DFT results

According to DFT-HSE06, B<sub>4</sub>Be<sub>4</sub>Na<sub>2</sub>O<sub>11</sub> (P1) has a ΔE<sub>f</sub> of -2.60 eV atom⁻¹.

According to DFT-r2SCAN, MgAg on top of GaN (0001) has an interfacial energy of 1.06 J m⁻².

At the DFT-HSE06 level, the (112) surface of MgCrO4 (Cmcm) (ending in O over O, O and CrO, from the bulk band edges) shows a surface ionization energy of 9.14 eV.

According to DFT-r2SCAN, BiEuO<sub>6</sub>RaSr (P-1) has a magnetic moment of 0.60 Bohr magnetons per atom.

According to DFT-HSE06, Ta2Nb2C3 (R-3m) (2 + 2 superlattice) has a ΔE<sub>f</sub> of -0.76 eV atom⁻¹.

According to DFT-r2SCAN, Ga<sub>2</sub>NiPt<sub>2</sub>ZnZr<sub>3</sub> (Amm2) has a free-carrier plasma frequency of 3.30 eV, a square root of the mean-square Fermi velocity of 4.35 ×10⁵ m/s, a bulk resistivity × electron mean free path of 22.7 ×10⁻¹⁶ Ω m², an ω<sub>p</sub>,min of 1.25 eV, a highest plasma frequency ω<sub>p</sub> in any direction of 5.36 eV and a resistivity–mean free path product along the best axis of 9.54 ×10⁻¹⁶ Ω m².

According to r2SCAN+rVV10, As<sub>2</sub>BRb<sub>3</sub> (C2/c) has a bulk modulus B of 18 GPa.

According to DFT-r2SCAN, Cr2MnCo (Pmmm) has a color coordinate L* of 78, a CIE a* of 0.00, a CIE b* of -3 and a C* value in CIELAB color space of 3.

At the r2SCAN+rVV10 level, amorphous Ta<sub>0.51</sub>Si<sub>0.31</sub>Ti<sub>0.1</sub>Ga<sub>0.08</sub>O<sub>2.215</sub> (remark: a learned potential made the glass) shows a dens. of 5.422 g/cc, a Young modulus of 84.401 GPa, an avg. CN of cations of 4.880, a bond length (mean) of 1.851 Å and a ΔE<sub>form</sub> of -2.946 eV atom⁻¹.

According to r2SCAN+U shifted to the HSE06 gap, Ni<sub>2</sub>O<sub>7</sub>SrTi<sub>2</sub> (Fmm2) has a direct-transition absorption onset at α = 1 × 10⁴ cm⁻¹ of 4.20 eV, a calculated energy difference ΔE (absorption onset minus band gap) of 0.32 eV, a direct-transition absorption onset at α = 10 × 10⁴ cm⁻¹ of 4.64 eV, a direct absorption coefficient at 589 nm of 0.00 per μm and a maximum theoretical PV efficiency for a 0.5-micrometer-thick absorber (direct absorption only) of 0.0 %.

At the rVV10 level, InSiTe<sub>3</sub> (P-31m) shows a cell volume per atom of 32.2 A^3/atom.

According to DFT-r2SCAN, Ni<sub>4</sub>Ti<sub>3</sub>Zn<sub>2</sub> (P-3m1) has a shear modulus of 49.8 GPa, a Young modulus of 136 GPa, a Poisson ratio of 0.36, a crystallographic density D<sub>x</sub> of 7.38 g/cc, a bulk modulus (K) of 164 GPa and a universal elastic anisotropy index of 4.4.